Simulation summary

r2SCAN+rVV10 run on HoCCl6 (space group #10) finished: formation energy = -1.44 eV/atom
BLYP run on AlRh2Ti (space group #123) (remark: doubtful: it includes the strain energy of another functional's geometry) finished: formation energy = -0.92 eV/atom
MACE-MPA-0 (machine-learned potential) run on Ga3Co3Mn3Nb2Ta (space group #44) finished: formation energy = -0.25 eV/atom
r2SCAN+rVV10 run on Zn2AgCsCl6 (space group #15) finished: formation energy = -1.47 eV/atom
r²SCAN run on Ni2Ti6N (space group #12) finished: formation energy = -0.66 eV/atom
r²SCAN run on Ir3NiLa2Si4 (space group #115) finished: formation energy = -0.98 eV/atom
r2SCAN-L run on Sn3Pd4Hf (space group #166) finished: formation energy = -0.44 eV/atom
r²SCAN run on Mn2Y2GeSiC (space group #8) finished: formation energy = -0.66 eV/atom
r²SCAN run on VTaNbC3 (space group Imm2) finished: formation energy = -0.64 eV/atom
r2SCAN+rVV10+SOC run on Sn2P2Te5 (space group #164) finished: formation energy = 0.03 eV/atom
GGA-PBEsol run on TaNbMoMn (space group P4mm) finished: formation energy = -0.14 eV/atom
r2SCAN+U run on PuPaLi2Cl8 (space group #2) finished: formation energy = -2.17 eV/atom
SevenNet-0 (machine-learned potential) run on Pb3ZnS2Se2 (space group R3m) finished: formation energy = -0.49 eV/atom
r²SCAN run on HgAsF6Cl (space group #5) finished: formation energy = -1.94 eV/atom
r2SCAN+rVV10 run on ScGeCl (space group #129) finished: formation energy = -1.42 eV/atom
LDA run on AlPdFe2C (space group #123) (remark: doubtful) finished: formation energy = -0.16 eV/atom
HSE run on V2Sc2GeSi (space group #99) finished: formation energy = -0.75 eV/atom
r2SCAN+rVV10 run on C10H12F4I2N2O2 (space group #14) finished: formation energy = -0.36 eV/atom
PET-OMat-S (machine-learned potential) run on NbWOs6 (space group P-3m1) finished: formation energy = -0.08 eV/atom
r²SCAN run on VMnNi2 (space group P4/mmm) finished: formation energy = -0.25 eV/atom
r²SCAN run on MoTi4N4 (space group #87) finished: formation energy = -1.63 eV/atom
PET-OMat-S (machine-learned potential) run on InGa2BP4 (space group R3m) finished: formation energy = -0.12 eV/atom
r2SCAN+rVV10 run on chalcopyrite InLiS2 finished: formation energy = -1.12 eV/atom
r²SCAN run on ZnNi4Sr2Ge3 (space group #115) finished: formation energy = -0.43 eV/atom
HSE run on AlPd5 (space group #65) finished: formation energy = -0.56 eV/atom
PET-OMat-S (machine-learned potential) run on ZnNaRbS2 (space group #15) finished: formation energy = -1.02 eV/atom
HSE06+D3(BJ) run on HfSe2IBr (space group C2) finished: formation energy = -1.24 eV/atom
revTPSS run on Ti2InO5 (space group #12) finished: formation energy = -2.63 eV/atom
r2SCAN+rVV10 run on Zr3TiBi4 (space group Pmmn) finished: formation energy = -0.37 eV/atom
OFR2 run on CaSnBr4 (space group C2/m) (remark: doubtful: it includes the strain energy of another functional's geometry) finished: formation energy = -1.62 eV/atom
r²SCAN run on Y2C (space group #194) finished: formation energy = -0.44 eV/atom
r²SCAN run on RuAuTe4 (space group #10) finished: formation energy = -0.18 eV/atom